Calculated properties

AlCdIrTi (F-43m, no. 216) was studied in AK13, where its n$_e$ − n$_o$ equals 0.000.
Within DFT-PBEsol, BaClKSe (P4/mmm, no. 123) is found to have a n$_e$ − n$_o$ of -0.210.